Calculations on Ga3Hf2 (Cmcm) with DFT (r2SCAN) (remark: doubtful: two programs disagree under PBEsol) yield an absorption index k at 589 nm of 2.549.

Calculations on CoHfC2 (P4/nmm) with DFT (r2SCAN) (remark: doubtful: two programs disagree under PBEsol) yield an absorption index k at 589 nm of 2.413 and an absorption index k at 193 nm of 2.134.

Calculations on Mo3PtB4 (Pmmm) (+1.5% uniaxial strain along [100]) with DFT (r2SCAN) (remark: doubtful: two programs disagree under PBEsol) yield an absorption index k at 589 nm of 3.790 and an absorption index k at 193 nm of 2.320.